FeLiO4Pt in Imma, no. 74
functional: r2SCAN+U
C44: 63.4 GPa
C55: 56.9 GPa
C66: 43.7 GPa

Ba2H10Mg3 in C2/m, no. 12
functional: r²SCAN
C44: 40.8 GPa
C55: 28.4 GPa
C66: 33.2 GPa
C15: -6.3 GPa
C25: 1.2 GPa
C35: 4.9 GPa

gadolinium orthoferrite (GdFeO3)
functional: r2SCAN+U
C44: 91.2 GPa
C55: 81.4 GPa
C66: 115 GPa

BaMg2AgGe in I4mm
functional: r²SCAN
C11: 88.2 GPa
C12: 16.9 GPa
C13: 32.1 GPa
C33: 66.6 GPa
C44: 29.0 GPa
C66: 22.7 GPa

GaIr2SiSr in P4/nmm, no. 129
functional: r²SCAN
C11: 224 GPa
C12: 102 GPa
C13: 111 GPa
C33: 213 GPa
C44: 62.6 GPa
C66: 77.8 GPa

C10H8CoN2S2 in C2/c, no. 15
functional: r2SCAN+rVV10
C44: 4.5 GPa
C55: 4.1 GPa
C66: 27.9 GPa
C15: 3.2 GPa
C25: 2.8 GPa
C35: 2.3 GPa

IrSnTe4 in C2/m, no. 12
functional: r2SCAN+rVV10
C46: -10.2 GPa

Al2La3Ni7 in R-3m, no. 166
functional: r²SCAN
C11: 156 GPa
C12: 69.8 GPa
C13: 89.0 GPa
C33: 177 GPa
C44: 41.2 GPa
C14: 11.9 GPa

ordered SnSe1.5S0.5 in Pm, no. 6
functional: r2SCAN+rVV10 and r2SCAN
C44: 42.4 GPa
C55: 9.0 GPa
C66: 9.0 GPa
C15: 0.0 GPa
C25: -0.9 GPa
C35: 1.1 GPa

B3Ba3O9Rh in R-3, no. 148
functional: r²SCAN
C11: 135 GPa
C12: 57.5 GPa
C13: 74.9 GPa
C33: 197 GPa
C44: 49.6 GPa
C14: 1.0 GPa

Ir2La4Mg3 in P2/m, no. 10
functional: r²SCAN
C44: 25.4 GPa
C55: 25.2 GPa
C66: 24.0 GPa
C15: 1.7 GPa
C25: 2.0 GPa
C35: 2.0 GPa

Ca2H2O6S in C2/c, no. 15
functional: r²SCAN
C46: -1.8 GPa